(110)-oriented B2 CoFe surface (Pm-3m, cubic), thickness t = 5.9 Å | DFT (LDA) (remark: doubtful: it includes the strain energy of another functional's geometry) | surface energy σ: 3.1 J m-2
(11-20)-oriented Sn2CGe surface (R3m, rhombohedral), thickness t = 5.8 Å | DFT (LDA) | surface energy σ: 0.5 J m-2
(110)-oriented chalcopyrite copper indium telluride surface, thickness t = 8.7 Å | RPBE | surface energy σ: 0.2 J m-2
(01-12)-oriented Ca3Au2 surface (R-3, rhombohedral) | DFT (PBE) | surface energy σ: 0.6 J m-2
(110)-oriented Mg3ZnO4 surface (P4/mmm, tetragonal), thickness t = 8.5 Å | MACE-MPA-0 (machine-learned potential) | surface energy σ: 0.7 J m-2
(11-20)-oriented Sc3AlN4 surface (R-3m, rhombohedral), thickness t = 7.8 Å | PET-OMat-S+D3(BJ) (machine-learned potential) | surface energy σ: 3.2 J m-2
(100)-oriented PrFeSi2 surface (P2_1/m, monoclinic) | DFT (r2SCAN) | surface energy σ: 1.4 J m-2
(001)-oriented SrTa4W3As2 surface (P4/mmm, tetragonal), another cut of the same face | DFT (r2SCAN) | surface energy σ: 1.1 J m-2